r2SCAN+rVV10 run on monoclinic ScAs3S6 (space group No. 4) finished: formation energy per atom = -0.60 eV/atom
HSE06 hybrid DFT run on tetragonal ordered Sn0.5Ge0.5O2 (space group No. 82) finished: formation energy per atom = -1.56 eV/atom
LAK run on monoclinic PtPdNi2Si4 (space group No. 6) (remark: doubtful: it includes the strain energy of another functional's geometry) finished: formation energy per atom = -0.38 eV/atom
HSE06 hybrid DFT run on BiCu3Se4 (space group R3m) finished: formation energy per atom = -0.23 eV/atom
DFT (PBEsol) run on cubic Sc6Al2N (space group No. 225) finished: formation energy per atom = -0.74 eV/atom
WC run on hexagonal KLiS (space group No. 187) finished: formation energy per atom = -1.28 eV/atom
r2SCAN+rVV10 run on monoclinic Cs2Ga2TeS3 (space group No. 8) finished: formation energy per atom = -1.15 eV/atom
r2SCAN meta-GGA run on monoclinic K2Ba4Sr2Cr2ZrTiRu4O24 (space group No. 12) finished: formation energy per atom = -2.42 eV/atom